| Compound | Space group | System | Theory | Theoretical E<sub>g</sub>(surface) [eV] |
|---|---|---|---|---|
| CrSO<sub>4</sub>F (001) surface | C2/c, no. 15 | terminated by half a layer of Cr, with O beneath | r2SCAN+U | 2.75 |
| scheelite-type VScO<sub>4</sub> (112) surface | - | O-terminated, with 2 O beneath | r2SCAN | 2.52 |
| V<sub>4</sub>BaO<sub>9</sub> (101) surface | P2/c, no. 13 | terminated by half a layer of BaO<sub>5</sub>, with 2 O beneath | r2SCAN+U | 0.80 |
| AgBi2F12 | P-1 | (101) surface, ending in F over F and F | r2SCAN+rVV10 | 1.07 |